Compound	Space group	System	Method	Remark	Result	expt.
crystalline Ir3Ni on amorphous HfO2 with 4.5 O/nm² between them	-	-	r2SCAN with HSE06 band edges	a learned potential made the glass; doubtful	Schottky barrier height for holes 2.467 eV	-
scheelite-type ReAgO₄	-	conduction electrons	HSE06 + spin-orbit coupling	-	thermoelectric power at 900 K and a carrier density of 1e+18 cm⁻³ -713 uV/K; thermoelectric power at 900 K and a carrier density of 1e+19 cm⁻³ -515 uV/K; thermoelectric power at 900 K and a carrier density of 1e+20 cm⁻³ -318 uV/K; thermoelectric power at 900 K and a carrier density of 1e+21 cm⁻³ -134 uV/K	-
Mo₇Hf₂Dy₂O₂₈	C2/c	-	r2SCAN	4f levels left out	hull distance 0.0 meV/atom; ρ 4.59 g/cm^3; E_form (SOC) -2.634 eV atom⁻¹	-
B2 TlCa	-	(321) facet	r2SCAN+rVV10	-	surface energy γ 0.8 J/m2	-
ordered BaTe₀.₅Se₁.₅	Immm	-	r2SCAN+rVV10	-	spectral width of the hyperbolic regime 1.94 eV; absorptive part ε_2 of the interband dielectric function averaged from 800 to 2500 nm 0.33	-
NbCu7	Fm-3m	on the lattice of CrCu7	MVS	-	electronic density of states near the Fermi level (within about 0.2 eV) 0.951 states/eV per atom	-
TiO₂(101) (P4₂/mnm) on orthorhombic Ca₂Al₂O₅(010)	-	-	r2SCAN+rVV10	-	interface separation energy 2.05 J/m2; minimum distance across the interface d_min 1.73 Å; interface dipole (ID) -0.360 eV	-
Ge2Si	P1	P substituting for Ge (site 2 of 8), 1 in 16	v2-sregTM	-	calculated energy gap between occupied and unoccupied states 0.000 eV	-
Mn2GaCr3Se8	R-3m	-	r2SCAN	-	mean Bader basin volume V_Bader of Mn 15.4 Å3; mean Bader basin volume V_Bader of Ga 12.0 Å3; mean Bader basin volume V_Bader of Cr 10.9 Å3; mean Bader basin volume V_Bader of Se 28.7 Å3	-
AgBa₂	I4/mmm	(100) facet, 12.2 Å thin film	HSEsol+SOC	-	calculated E_gap 0.0 eV	-
Rh₃Cr	Pm3̄m	(001) biaxial strain, ε = +1%	PBEsol+DMFT	-	largest local d moment surviving at long times in the paramagnet 1.687 μ_B; maximum instantaneous local moment of a d shell 2.654 μ_B; quasi-particle mass in units of the bare band mass 2.470	-
BiGaIr₂Nb₂	I4̄2d	-	r2SCAN shifted to the HSE06 gap	-	long-wavelength limit of the optical refractive index n_∞ 4.35; high-frequency dielectric constant 18.9; RI at 589 nm 6.19; Δn (long-wavelength limit) 0.020; birefringence at 589 nm 0.149; lowest photon energy with direct absorption coefficient α_dir ≥ 1 μm⁻¹ 1.52 eV	-
TiLuO₃Cl	C2/m	T = 600 K	r2SCAN	-	lattice thermal conductivity κ_L 2.2 W/mK; κ_L (isotopically pure) 2.2 W/mK; κ_lat (grain size 100 nm) 1.9 W/mK; phonon thermal diffusivity D_ph 0.80 mm²/s; constant-volume volumetric heat capacity ρc_v 2.69 MJ/(m³ K); heat-capacity-weighted anharmonic phonon linewidth as a percentage of frequency 6.1	-
ZnNiCoZr	F4̄3m	uniaxial strain ∥ [111]: +1%	r2SCAN	without LO-TO splitting	highest phonon wavenumber at q = 0 (without LO–TO splitting) 235 1/cm	-
InZn₂Ti₂	P4/m	-	r2SCAN	-	total magnetic moment per atom 0.0 μB per atom	-
Sb₂Se₃	C2/m	(201̄) facet, top layer Se, then Sb	r2SCAN+rVV10	-	calculated band gap at the surface 0.60 eV	-
BaPt2CuZn4	R-3m	-	r2SCAN	-	Ba 5p electron count per atom (filled states) 6.0; normalized first moment of the occupied Ba 5p projected density of states about E_F -13.83 eV; Pt 5d electron count per atom (filled states) 9.4; normalized first moment of the occupied Pt 5d projected density of states about E_F -3.35 eV; Cu 3d electron count per atom (filled states) 9.8; normalized first moment of the occupied Cu 3d projected density of states about E_F -3.27 eV	-
sulvanite VCu₃S₄	P4̄3m	native S interstitial, in the growth regime where the defect forms most readily	r2SCAN with HSE06 band edges	-	formation energy at the VBM for charge state +1 1.50 eV; formation energy at the VBM for charge state 0 1.84 eV; formation energy at the VBM for charge state -1 3.48 eV	-
VNbF₆	Fm3̄m	-	r2SCAN+U and HSE06	-	strongest IR peak position 539 1/cm; IR intensity of the most intense mode 2774 km/mol; total integrated IR intensity 3091 km/mol; ω_LO,max 654 1/cm	-
BaTi3(BO3)4	C2	-	r2SCAN+U	-	hull distance 38 meV/atom; ρ 3.95 g/cm^3	-
Zn₂HgBeTe₄	P4̄m2	-	PBEsol	-	hole effective mass m_h* harmonically averaged over directions 0.175 m_e; VRH shear modulus G 23.13 GPa; Hill Young's modulus E_H 60.18 GPa; C11 85.15 GPa; C12 24.15 GPa	-
FrS₂AtO₈	C2/m	-	r2SCAN	-	formation energy from the elements -1.3 eV atom⁻¹	-
BaZnO2	Cmcm	at 5 GPa	HSE06	-	calculated E_gap 4.0 eV	-
Rb2Nb2P2S11	P21/m	-	r2SCAN+rVV10	-	effective mass of electrons 3.30 m_e	-
Ta₂TiTe₄Se₂	P3m1	-	r2SCAN+rVV10	-	mean Bader charge on titanium atoms 1.67 e; mean Bader charge on tantalum atoms 1.28 e; mean Bader charge on tellurium atoms -0.63 e; mean Bader charge on selenium atoms -0.87 e	-
KAuSe2O8	P-1	on the lattice of RbAuSe2O8	r2SCAN	-	mean NN distance 1.782 Å; average nearest-neighbor distance at the 12-coordinate K site 3.151 Å	-
4H-SiC	-	(0001) biaxial strain, ε = -2.4%	DD-RSH-CAM	-	calculated minimum vertical band gap 4.562 eV	unstrained SiC (3C, F-43m): smallest direct gap = 6.0 eV (298 K)
CdLiKS₂	C2/m	-	r2SCAN+rVV10 shifted to the HSE06 gap	-	long-wavelength limit of the optical refractive index n_∞ 2.02; high-frequency dielectric constant 4.07; RI at 589 nm 2.11; Δn (long-wavelength limit) 0.082; birefringence at 589 nm 0.107; Abbe coefficient 14	-
Pd₃Se₄	C2/m	ε = -1.5% along [100], all other strain components zero	PBEsol	-	electronic density of states near the Fermi level (within about 0.2 eV) 0.441 states/eV per atom; E_strain 1.707 meV/atom; σ (uniaxial, tension positive) -1.942 GPa	-
CoCu₂Br₅	Cm	-	HSE06	-	highest Co on-site moment magnitude within atom-centered spheres 2.60 μ_B; highest Cu on-site moment magnitude within atom-centered spheres 0.31 μ_B; highest Br on-site moment magnitude within atom-centered spheres 0.12 μ_B	-
C₈H₄F₃N	P2₁/c	-	r2SCAN+rVV10	-	effective mass of electrons 20.00 m_e	-
Ni₃Co₄Ru	Pmm2	-	r2SCAN	doubtful	lowest ω_opt(Γ) (< 0 if imaginary) 61.76 1/cm	-